gillespite-type CrSrSi4O10 / r2SCAN+U / unit cell volume: 871.0 Å³ / number of formula units Z: 4
Al3Co4SiGe4 (I-42m, tetragonal) / DFT-PBEsol / conventional cell volume (Z = 2): 340.9 Å³ / volume per atom: 14.20 Å³
RhLaSb (Pnma, orthorhombic) / DFT-r2SCAN / unit cell volume (Z = 4): 282.1 Å³
SnTlSeCl (Pmmn, orthorhombic) / optB86b-vdW / unit-cell volume (Z = 2): 226.9 Å³
Ta4SiC2 (Cmcm) / DFT-r2SCAN / cell volume V: 375.5 Å³ / number of formula units Z: 4 / volume per atom: 13.41 Å³
Cu3In3Sb2 (Pmm2, orthorhombic) / DFT (LDA) / volume of the unit cell: 163.8 Å³ / number of formula units Z: 1
NiPdZrGe (F-43m, cubic) / DFT-PBEsol / unit cell volume (Z = 4): 240.9 Å³
WCrMg6N8 (Cm, monoclinic) / DFT-PBEsol / conventional cell volume: 381.2 Å³ / number of atoms in the cell: 32
NiPdFe (P-6m2, hexagonal) / EAM (force field) / unit cell volume (Z = 1): 38.03 Å³
rocksalt GeS / rSCAN / cell volume V (8 atoms): 156.0 Å³ / volume per atom: 19.51 Å³
Fe2CoNi (Fm-3m) / DFT-PBE / volume of the conventional unit cell (Z = 4): 185.0 Å³ / volume per atom: 11.56 Å³
NiYLa2 (P4mm, tetragonal) / DFT-r2SCAN / volume of the conventional unit cell (4 atoms): 115.0 Å³
AlPtMnTi (F-43m, cubic) / PET-OMat-S (machine-learned potential) / unit cell volume: 219.3 Å³ / number of formula units Z: 4
AlBP2 (P3m1) / DFT-r2SCAN / cell volume V (Z = 1): 64.03 Å³
α-AuSe / r2SCAN+rVV10 / cell volume: 375.8 Å³ / number of atoms in the cell: 16 / volume per atom: 23.49 Å³
Na3ScF6 (Fm-3m) / DFT-r2SCAN / conventional cell volume (Z = 4): 568.7 Å³
AlY24La7O48 (R-3, rhombohedral) / DFT-HSE06 / unit-cell volume (hexagonal axes): 3677 Å³ / number of formula units Z: 3 / volume per atom: 15.32 Å³
ordered GaAs0.75P0.25 (P-43m, cubic) / PBE+D3(BJ) / volume of the unit cell (8 atoms): 180.0 Å³ / volume per atom: 22.50 Å³
InBa2O3Br (P4/nmm, tetragonal) / DFT-r2SCAN / volume of the conventional unit cell: 283.4 Å³ / number of atoms in the cell: 14
CoB (Pnma) / r2SCAN-L / volume of the unit cell (Z = 4): 61.52 Å³ / volume per atom: 7.690 Å³
CsCl-type RuTi / DFT-r2SCAN / unit cell volume: 28.93 Å³ / number of formula units Z: 1 / volume per atom: 14.47 Å³
ZnCd2Se3 (I-4m2, tetragonal) / DFT-PBEsol / unit-cell volume (12 atoms): 314.2 Å³ / volume per atom: 26.18 Å³
AlZn5Ag4 (P4/mmm, tetragonal) / DFT-PBEsol / unit cell volume (Z = 1): 152.6 Å³ / volume per atom: 15.26 Å³
Bi2AlTl (P4/mmm, tetragonal) / DFT-PBE / unit cell volume: 116.7 Å³ / number of formula units Z: 1 / volume per atom: 29.18 Å³
Ti2ZrHfO8 (Cm, monoclinic) / SevenNet-0 (machine-learned potential) / volume of the conventional unit cell: 319.6 Å³ / number of formula units Z: 2
Sn2CdPb2S5 (R3m, rhombohedral) / DFT-PBEsol / cell volume V (hexagonal axes, 30 atoms): 710.3 Å³
β-Co / DFT-PBEsol (remark: doubtful) / unit-cell volume: 39.61 Å³ / number of atoms in the cell: 4
type-I clathrate Zn3Ba4Ge20 / DFT-r2SCAN / unit cell volume: 1250 Å³ / number of atoms in the cell: 54
CrHfC2 (R-3m, rhombohedral) / DFT-PBE / unit cell volume (hexagonal axes): 126.9 Å³ / number of atoms in the cell: 12
SnRuU (P-62m, hexagonal) / PET-OMat-S (machine-learned potential) / unit-cell volume: 186.6 Å³ / number of atoms in the cell: 9
Cd3Zn3C2Te2 (Cmm2) / DFT-PBE / cell volume: 411.7 Å³ / number of atoms in the cell: 20
PtTb2Ge2 (C2/m, monoclinic) / DFT-PBE / unit cell volume: 425.8 Å³ / number of atoms in the cell: 20